Within MS-B86bl, CsKAgSb (space group #40) is found to have a calculated Eg of 1.52 eV.